First-principles data

1. InSn3 (space group I4/mmm), Ge replacing In (Ge_In), 1 of 8 replaced: DFT (r2SCAN) energy of substitution 0.61 eV
2. chalcopyrite CuAlS2, Ge replacing Al (Ge_Al), 1 of 8 replaced: PET-OMat-S (machine-learned potential) energy of substitution 2.73 eV